We ran r²SCAN on tetragonal Y5Si3 (space group I4/mcm) and found that its formation enthalpy is -0.7 eV atom⁻¹.

We ran r²SCAN+rVV10 on monoclinic Ba2Cu2HfSe5 (space group C2/m) and found that its incompressibility is 53 GPa.

We ran r²SCAN on orthorhombic LuOs2Al10 (space group Cmcm) and found that its formation enthalpy is -0.5 eV atom⁻¹.

When orthorhombic LiSH (lithium hydrosulfide) (space group Pmc2_1) is calculated with r²SCAN, the H 1s electron count per atom (filled states) is 0.5, the centroid of the occupied H 1s PDOS (E_VBM = 0) is -4.29 eV, the S 3p electron count per atom (filled states) is 5.0 and the centroid of the occupied S 3p PDOS (E_VBM = 0) is -1.77 eV.

When BaFe2S3 (space group Pm) is calculated with r²SCAN, the avg. Bader charge (Ba) is 1.56 e, the avg. Bader charge (Fe) is 0.88 e and the avg. Bader charge (S) is -1.11 e.

When tetragonal Sr2MgPt3As4 (space group P-4m2) is calculated with r²SCAN, the NN Pt–As separation is 2.52 angstrom, the NN Mg–As separation is 2.67 angstrom and the NN Sr–As separation is 3.34 angstrom.

When Fr2Ag2TiS4 (space group P42/mcm) is calculated with r²SCAN+rVV10, the magnitude of the Ti quadrupole coupling constant is 7.45 MHz, the position of the highest-frequency peak in the titanium NQR spectrum is 1.60 MHz, the zz component of the S electric-field-gradient tensor in its principal axis system is 4.55 ×10²¹ V/m², the asymmetry parameter of the electric field gradient at S is 0.56, the magnitude of the S quadrupole coupling constant is 7.64 MHz and the position of the highest-frequency peak in the sulfur NQR spectrum is 4.01 MHz.

We ran HSE on tetragonal CsAuSe2 (space group P4/mbm) and found that its calculated direct band gap is 2.182 eV and its direction-averaged hole mass m_h (harmonic mean) is 1.164 mₑ.